When MoTiTa2P4 (Pmm2, #25) is calculated with MACE-MPA-0 (machine-learned potential), the unit cell volume (8 atoms) is 119.5 Å³.
When Ta3BiO9 (P21/m, #11) is calculated with HSE06, the cell volume (26 atoms) is 337.5 Å³.
We ran HSE06 on W2GdLiO8 (P2/c, #13) and found that its volume of the unit cell is 283.7 Å³ and its number of atoms in the cell is 24.
When MoO2Cl2 (Pmc21, #26) is calculated with r2SCAN+rVV10, the unit-cell volume is 239.1 Å³ and the number of formula units Z is 2.
When monoclinic TcO2 is calculated with MACE-MPA-0 (machine-learned potential), the volume of the conventional unit cell is 129.9 Å³ and the number of formula units Z is 4.
We ran r2SCAN on Sr4Sb2O (I4mm) and found that its conventional cell volume (Z = 2) is 429.8 Å³.
We ran SevenNet-l3i5 (machine-learned potential) on Pt2TiLaGe2 (P-3m1, #164) and found that its unit cell volume is 117.0 Å³ and its number of formula units Z is 1.
We ran PBE on SnRbCsBr6 (F-43m, #216) and found that its unit cell volume is 1376 Å³, its number of atoms in the cell is 36 and its volume per atom is 38.23 Å³.
When 2H-NiAgO2 (P63/mmc, #194) is calculated with r2SCAN, the conventional cell volume is 90.50 Å³ and the number of atoms in the cell is 8.
When Al2BaSe2Te2 (Cccm, #66) is calculated with r2SCAN, the unit cell volume is 924.2 Å³ and the number of formula units Z is 4.
We ran r2SCAN on Ga2PtLa (Cmcm, #63) and found that its unit cell volume is 670.1 Å³ and its number of formula units Z is 8.
When Ga3AlO6 (R3) is calculated with r2SCAN, the cell volume (hexagonal axes) is 280.2 Å³ and the number of atoms in the cell is 30.
When Ta2CoNiSi4 (Pm) is calculated with HSE06, the conventional cell volume is 103.2 Å³ and the number of atoms in the cell is 8.
When Ga2SbAs (Imm2, #44) is calculated with PBEsol, the unit-cell volume is 865.4 Å³ and the number of formula units Z is 8.
When SnSi7Ge8 (P-4m2, #115) is calculated with GFN1-xTB (tight binding), the unit cell volume is 378.7 Å³ and the number of formula units Z is 1.
When Pd2Ta3 (I4/mmm, #139) is calculated with EAM (force field), the volume of the conventional unit cell is 173.2 Å³, the number of formula units Z is 2 and the volume per atom is 17.32 Å³.